Computed values

Within r2SCAN, the Al3AgSc3Si2 (11-20) surface (P-62m, No. 189) (Sc-terminated, with AgSi2 beneath) is found to have a work function Φ of 3.71 eV. Within PBEsol, As substituting for Se in a sheet of Th2S2SeH2 (1 in 4) is found to have a work function Φ of 6.89 eV.